Computed values

BaFeSi4O10 (space group P4/ncc) was studied in PBE0, where its m_spin(Fe) equals 3.46 μ_B.
La2Cu3AuSn4 (space group P-4m2) was studied in r2SCAN, where its calculated E_gap equals 0.00 eV.
Within PET-MAD-S 1.6 (machine-learned potential), CdHgSTe (space group P3m1) is found to have a softest optical mode frequency at q = 0 (negative if unstable) of 27.24 cm⁻¹.
Within r2SCAN, LaAgIn3 (space group C2/m) is found to have a mean net atomic charge of La from Bader analysis of 1.38 e, a mean net atomic charge of Ag from Bader analysis of -0.58 e and a mean net atomic charge of In from Bader analysis of -0.27 e.